DFT results

Q: What does r²SCAN give for F6KNa2Tl (space group R3)?
A: The average Bader charge of K is 0.90 e, the average Bader charge of Na is 0.90 e, the average Bader charge of Tl is 1.91 e and the average Bader charge of F is -0.77 e.

Q: What does r²SCAN+rVV10 give for Na5CeS4 (space group Immm)?
A: The average Bader charge of Na is 0.84 e, the average Bader charge of Ce is 1.87 e and the average Bader charge of S is -1.51 e.

Q: What does r²SCAN give for VCrInC (space group P-3m1)?
A: The average Bader charge of V is 1.19 e, the average Bader charge of Cr is 1.03 e, the average Bader charge of In is -0.46 e and the average Bader charge of C is -1.76 e.

Task: estimate the r²SCAN+rVV10 result for C20H16Cl2O4 (space group P-1).
Answer: average Bader charge of C 0.20 e, average Bader charge of H 0.08 e, average Bader charge of O -1.19 e and average Bader charge of Cl -0.27 e